crystal  symmetry  method  remark  result
B1 lead sulfide  -  DFT-LDA  -  conventional cell volume 199.4 Å³; number of atoms in the cell 8
Cs₂TeCl₄Br₂  I4/mmm, no. 139  HSE  -  conventional cell volume 646.5 Å³; number of formula units Z 2
Nb₄HTe₂  P4̄m2, no. 115  r2SCAN+rVV10  -  conventional cell volume (7 atoms) 132.5 Å³
LiClO₄ (lithium perchlorate)  Cmcm, no. 63  r2SCAN+rVV10  -  conventional cell volume 263.3 Å³; number of atoms in the cell 24
BaCa₂Ge₄  Immm, no. 71  r²SCAN  -  conventional cell volume (Z = 2) 366.0 Å³
VPb  P213  GGA-PBEsol  -  conventional cell volume 150.2 Å³; number of formula units Z 4
Mg₂V₂O₅  C2/m, no. 12  r2SCAN+rVV10  -  conventional cell volume 176.8 Å³; number of atoms in the cell 18; volume per atom 9.820 Å³
ZrNb2SiC4  P3m1  r²SCAN  -  conventional cell volume 110.1 Å³; number of formula units Z 1; volume per atom 13.76 Å³
rock-salt InAs  Fm-3m  r²SCAN  -  conventional cell volume (Z = 4) 183.5 Å³
Al₃P₂Sb  P4̄m2, no. 115  GGA-PBEsol  -  conventional cell volume (Z = 2) 276.8 Å³; volume per atom 23.07 Å³
rhombohedral ZnIn2S4  R3m  r2SCAN+D3(BJ)  -  conventional cell volume (hexagonal axes) 476.1 Å³; number of formula units Z 3
KInOSe  Pmm2, no. 25  GGA-PBEsol  -  conventional cell volume 102.2 Å³; number of atoms in the cell 4
RhCoIr₂  C2/m, no. 12  SevenNet-l3i5 (machine-learned potential)  not the ground state  conventional cell volume 109.4 Å³; number of formula units Z 2
Si2ZrTiO8  Cmm2  r²SCAN  -  conventional cell volume 231.0 Å³; number of formula units Z 2
Ca₂ZrPbO₆  P4/mmm, no. 123  GGA-PBE  -  conventional cell volume 145.5 Å³; number of atoms in the cell 10
Ba₃Bi₂O₈  R3̄m, no. 166  GGA-PBEsol  -  conventional cell volume (hexagonal axes) 709.4 Å³; number of atoms in the cell 39
ZrFeP  Pnma, no. 62  WC  -  conventional cell volume (Z = 4) 164.2 Å³
LiHoO₂  P2₁/c, no. 14  r²SCAN  -  conventional cell volume (16 atoms) 202.9 Å³
double perovskite lanthanum cobalt manganite  P2₁/c, no. 14  r2SCAN+U  -  conventional cell volume (Z = 2) 237.0 Å³; volume per atom 11.85 Å³
RbTlO₂  R3̄m, no. 166  r2SCAN+rVV10  -  conventional cell volume (hexagonal axes) 198.5 Å³; number of formula units Z 3
Ca2CuInO3S  P4/nmm  HSE  -  conventional cell volume (16 atoms) 243.8 Å³
RbKMoCl4Br2  C2  r²SCAN  -  conventional cell volume (18 atoms) 531.8 Å³
IrSe₂ (iridium diselenide)  Pnma, no. 62  LAK  -  conventional cell volume 493.4 Å³; number of atoms in the cell 24; volume per atom 20.56 Å³
LaRuCoSi₂  I4̄m2, no. 119  GGA-PBEsol  -  conventional cell volume (Z = 2) 164.8 Å³
Ac₄N₂O₂BrCl  Cm, no. 8  GGA-PBEsol  -  conventional cell volume 464.7 Å³; number of formula units Z 2; volume per atom 23.23 Å³
Ba₂LaP₂  P3̄m1, no. 164  optB86b-vdW  -  conventional cell volume 192.1 Å³; number of atoms in the cell 5
Pb7Ti12SnO32  Cm  HSE06+D3  -  conventional cell volume (104 atoms) 1395 Å³
Co₂PtNi₉  P4/mmm, no. 123  SCAN  -  conventional cell volume (Z = 1) 130.4 Å³
Cd₂SiTe₄  I4̄2m, no. 121  r2SCAN+D3(BJ)-ATM  -  conventional cell volume 478.1 Å³; number of atoms in the cell 14; volume per atom 34.15 Å³
Sr₂Mn₂CmO₇  I4/mmm, no. 139  r²SCAN  -  conventional cell volume (24 atoms) 294.5 Å³
CdIn2O4  P-42m  DFT-LDA  -  conventional cell volume 116.3 Å³; number of formula units Z 1; volume per atom 16.61 Å³
NiBe₂  Fd3̄m, no. 227  r²SCAN  -  conventional cell volume 199.2 Å³; number of atoms in the cell 24